Calculated properties

HSE06+D3(BJ) predicts that C<sub>10</sub>H<sub>6</sub>Ga<sub>2</sub>F<sub>4</sub>N<sub>4</sub> (C2/m) (remark: doubtful) has a hole eff. mass (directional harmonic avg.) of 4.929 mₑ.

DFT (r2SCAN) gives Sb 3d core electrons in Sb3 Sc1 Te6 (R-3m) (reference: antimony, in space group 166) an electron binding energy with the valence band edge E<sub>v</sub> taken as zero of 528.43 eV, a core-level shift of 0.23 eV, an initial-state contribution to the binding energy shift of -0.10 eV and a final-state screening contribution to the chemical shift of 0.32 eV.

r2SCAN+rVV10 shifted to the HSE06 gap gives Sb2O3 (C2/m) a long-wavelength refractive index of 2.15, an optical permittivity ε<sub>opt</sub> of 4.64, an index of refraction at 589 nm of 2.24, a static electronic birefringence of 0.162, a birefringence at 589 nm of 0.184 and an Abbe number of 18. In the lab, Sb2O3 (cubic, Fd-3m) shows a refractive index of 2.087 (at 589 nm, 298 K). In the lab, Sb2O3 (valentinite, Pccn) shows a size of the birefringence of 0.17 (single crystal).

r2SCAN+rVV10 predicts that Ba2 Bi1 Ga1 O1 (P2<sub>1</sub>/m) has a calculated E<sub>g</sub>^dir (with SOC) of 0.37 eV.